TaVMoRu (P4mm) | MACE-MPA-0 (machine-learned potential) | lowest optical phonon at the zone centre (negative if imaginary): 130.0 cm⁻¹
LaTi2Rh2 (I4/mmm), (1 0 0) surface, 8.5 Å thick film | DFT-HSE06 | density of states within about 0.2 eV of the Fermi level: 0.931 states/eV per atom
FeCoP (P4/nmm) | DFT-r2SCAN | plasma frequency: 2.01 eV | rms Fermi velocity: 2.15 ×10⁵ m/s | resistivity times mean free path: 26.8 ×10⁻¹⁶ Ω m² | lowest plasma frequency: 1.99 eV | highest plasma frequency: 2.02 eV | resistivity times mean free path along best axis: 26.4 ×10⁻¹⁶ Ω m²
caoxite (CaC2O4·3H2O) | r²SCAN+rVV10 | rms displacement at 298 K (Ca, a): 0.109 Å | rms displacement at 298 K (Ca, b): 0.109 Å | rms displacement at 298 K (Ca, c): 0.101 Å | rms displacement at 298 K (H, a): 0.206 Å | rms displacement at 298 K (H, b): 0.187 Å | rms displacement at 298 K (H, c): 0.183 Å
Ag4Au3In2 (C2/m) | DFT-r2SCAN | states at Fermi level with spin-orbit coupling: 0.27 per eV per atom
Ca8Bi3SbO2 (Amm2) | DFT-PBEsol | volume: 26 Å³/atom
HfBeSi (P6_3/mmc) | DFT-r2SCAN | energy of formation: -0.7 eV/atom
TaWMo2C4 (P3m1), neutral molybdenum-site vacancy (site 2 of 2), 32-atom cell, μi = μi(pure element) | DFT-r2SCAN | defect formation energy: 5.7 eV
YScAu2 (P4/mmm) | DFT-r2SCAN | energy of formation: -0.9 eV/atom
VMnCAs (P-3m1) | DFT-r2SCAN | mean Bader basin volume (V): 8.7 Å³ | mean Bader basin volume (Mn): 9.1 Å³ | mean Bader basin volume (C): 11.1 Å³ | mean Bader basin volume (As): 18.4 Å³
Sb3AsS6 (Pmc2_1) | DD-r²SCANH with spin-orbit coupling | calculated band gap: 1.4 eV
Na2LiY3Se6 (C2/m) | r²SCAN+rVV10 | energy above hull: 7 meV/atom | cohesive energy: 4.74 eV/atom | density: 4.49 g/cm³